compound	space group	theory	remark	result
B4TeSe5	P1, No. 1	r²SCAN+rVV10	-	total magnetic moment per formula unit 0.00 μB
K2PaSbO6	Fm-3m	r²SCAN+rVV10	-	net moment 0.00 μB/formula unit
Cr6Co16Ge7	Fm-3m	DFT (PBE)	another spin order may be lower	total magnetic moment per formula unit 24.56 μB
La5Sb4S	I4/m	r2SCAN meta-GGA	-	net magnetic moment 0.00 μB per formula unit